Formula, Symmetry, Theory, Result
orthorhombic AlB7N8, "Imm2, no. 44", rev-vdW-DF2, unit cell volume 309.6 Å³; number of formula units Z 2
rhombohedral NaSnSe2 (sodium tin selenide), "R-3m, no. 166", r2SCAN+rVV10, unit cell volume (hexagonal axes) 295.0 Å³; number of atoms in the cell 12